DFT results

ScSeS (P-1)
functional: AMSET without the carriers' screening of phonons (r2SCAN's bands fitted to HSE06's, with spin-orbit coupling)
Fröhlich scattering fraction for electrons in the impurity-free crystal at 600 K: 73 %
ratio of the maximum n-type power factor along the best axis to the worst-axis power factor at the same carrier concentration (AMSET, 600 K): 40.2
(S²σ)_max along the best-performing axis (n-type, T = 600 K, AMSET): 56.5 μW/(cm K²)
electron conductivity σn at 600 K (10¹⁹ electrons/cm³, AMSET): 13 S/cm
electron mobility at n = 10¹⁹ cm⁻³ and 600 K (AMSET): 8 cm²/Vs

rhombohedral Zn5CdMgO7 (R3m)
functional: HSE
a: 3.267 angstrom
c-axis lattice parameter: 56.66 angstrom

tetragonal Pt4Ni4V (I4/mmm)
functional: r2SCAN+SOC
μ₀M_spin: 0.26 T

monoclinic lithium chromium diphosphate (C2)
functional: r2SCAN+U
formation energy from the elements: -2.5 eV per atom